In4Te3 (space group Pnnm) | HSE06 + spin-orbit coupling | 300 K thermoelectric power (TEP) without doping: -97 μV/K | 600 K thermoelectric power (TEP) without doping: -82 μV/K | 900 K thermoelectric power (TEP) without doping: -114 μV/K
KCu₃Te₂ (space group C2/m) | HSE06 + spin-orbit coupling | undoped Seebeck coefficient along the best-conducting direction at 900 K: 260 μV/K | undoped Seebeck coefficient along the second-best conducting direction at 900 K: -726 μV/K | undoped Seebeck coefficient along the third-best conducting direction at 900 K: -803 μV/K
AsSe₂ (space group C2) | r²SCAN + spin-orbit coupling | undoped Seebeck coefficient along the best-conducting direction at 600 K: 299 μV/K | undoped Seebeck coefficient along the best-conducting direction at 900 K: 209 μV/K | undoped Seebeck coefficient along the second-best conducting direction at 600 K: 744 μV/K | undoped Seebeck coefficient along the second-best conducting direction at 900 K: 485 μV/K | undoped Seebeck coefficient along the third-best conducting direction at 600 K: -1061 μV/K | undoped Seebeck coefficient along the third-best conducting direction at 900 K: -748 μV/K
Au2P3 (space group C2/m) | r²SCAN + spin-orbit coupling (remark: The undoped crystal's own electrons and holes change the coefficient by 10 μV/K or more up to 10²⁰ per cm³ at 300 K, up to 10²⁰ at 600 K and up to 10²⁰ at 900 K, and the second set's often at heavier doping and lower temperature too. Those values hang on the overlap, and on giving electrons and holes the same relaxation time. r2SCAN can close a real gap. HSE06 gives these bands no gap) | undoped Seebeck coefficient along the best-conducting direction at 300 K: 4 μV/K | undoped Seebeck coefficient along the best-conducting direction at 600 K: 8 μV/K | undoped Seebeck coefficient along the best-conducting direction at 900 K: 11 μV/K | undoped Seebeck coefficient along the second-best conducting direction at 300 K: 26 μV/K | undoped Seebeck coefficient along the second-best conducting direction at 600 K: 44 μV/K | undoped Seebeck coefficient along the second-best conducting direction at 900 K: 42 μV/K
Cu₂ScInO₄ (space group P3̄m1) | r²SCAN + spin-orbit coupling (remark: The undoped crystal's own electrons and holes change the coefficient by 10 μV/K or more up to 10¹⁹ per cm³ at 900 K, and the second set's often at heavier doping and lower temperature too. Those values hang on the gap, and on giving electrons and holes the same relaxation time. r2SCAN usually makes a gap too narrow. HSE06 gives these bands a gap of 2.10 eV) | Seebeck coefficient S_a of the undoped material at 600 K: -499 μV/K | Seebeck coefficient S_a of the undoped material at 900 K: -318 μV/K | thermopower S (undoped, c direction, 600 K): -692 μV/K | thermopower S (undoped, c direction, 900 K): -445 μV/K
CuHg₂BSe₄ (space group I4̄) | r²SCAN + spin-orbit coupling (remark: The undoped crystal's own electrons and holes change the coefficient by 10 μV/K or more up to 10¹⁹ per cm³ at 300 K, up to 10²⁰ at 600 K and up to 10²⁰ at 900 K, and the second set's often at heavier doping and lower temperature too. Those values, of which some even have their sign reversed, hang on the gap, and on giving electrons and holes the same relaxation time. r2SCAN usually makes a gap too narrow) | Seebeck coefficient S_a of the undoped material at 300 K: -92 μV/K | Seebeck coefficient S_a of the undoped material at 600 K: -87 μV/K | Seebeck coefficient S_a of the undoped material at 900 K: -109 μV/K | thermopower S (undoped, c direction, 300 K): -67 μV/K | thermopower S (undoped, c direction, 600 K): -50 μV/K | thermopower S (undoped, c direction, 900 K): -26 μV/K
Hg4CdS5 (space group P3m1) | r²SCAN + spin-orbit coupling (remark: The undoped crystal's own electrons and holes change the coefficient by 10 μV/K or more up to 10¹⁹ per cm³ at 300 K, up to 10²⁰ at 600 K and up to 10²⁰ at 900 K, and the second set's often at heavier doping and lower temperature too. Those values, of which some even have their sign reversed, hang on the gap, and on giving electrons and holes the same relaxation time. r2SCAN usually makes a gap too narrow) | Seebeck coefficient S_a of the undoped material at 300 K: -126 μV/K | Seebeck coefficient S_a of the undoped material at 600 K: -102 μV/K | Seebeck coefficient S_a of the undoped material at 900 K: -88 μV/K
cubic CsPbCl₃ (space group Pm3̄m) | r²SCAN + spin-orbit coupling | 600 K thermoelectric power (TEP) without doping: 67 μV/K | 900 K thermoelectric power (TEP) without doping: 48 μV/K